Simulation summary

[DFT-r2SCAN] TlAg6F12 (R-3): computed minimum direct band gap = 0.11 eV, computed band gap with SOC = 0.11 eV
[DFT-HSE06] C11H12O3 (P2_1, #4): computed minimum direct band gap = 5.24 eV, computed band gap with SOC = 5.24 eV
[DFT-HSE06] GeAs4Te7 (P-3m1, #164): computed minimum direct band gap = 0.64 eV
[DFT-HSE06] CuAuIn2Te2Se2 (C2): computed minimum direct band gap = 0.32 eV